beta-silver aluminate, Va$_{Ag}^{0}$, Ag-rich regime by DFT-r2SCAN => formation energy 1.3 eV
Cd2SeTe in P3m1, neutral Se-on-Cd antisite (next to 1 Se and 3 Te), 36-atom cell, from the pure elements by PBE+D3(BJ) (remark: doubtful: it includes the strain energy of another functional's geometry) => formation energy 2.0 eV
ThGa in Pnma, orthorhombic, Va$_{Th}^{0}$ (site 2 of 2), 32-site supercell, μ_Ga at the Ga-rich limit by PET-MAD-S 1.6 (machine-learned potential) => formation energy 1.7 eV
cubic rhenium trioxide, Va$_{O}^{0}$, 32-site supercell, μ_Re at the Re-rich limit by PET-OMat-S (machine-learned potential) => formation energy 1.7 eV
InGa$_{2}$AlO$_{6}$ in R3, rhombohedral, Va$_{Ga}^{0}$ (site 2 of 2), relative to the pure elements, supercell of 40 atoms by DFT-PBE => formation energy 8.2 eV
monoclinic silver telluride, Va$_{Ag}^{0}$ (10-fold site), 24-site supercell, μ_Te at the Te-rich limit by DFT-r2SCAN => formation energy 0.2 eV
In$_{5}$AlSb$_{6}$ in Pm, monoclinic, Li$_{i}^{0}$, relative to the pure elements, supercell of 24 atoms by DFT (LDA) (remark: doubtful) => formation energy -0.3 eV
WSiC$_{2}$ in P3m1, trigonal, C$_{W}^{0}$ (site 2 of 2), relative to the pure elements, supercell of 32 atoms by DFT-PBEsol => formation energy 1.9 eV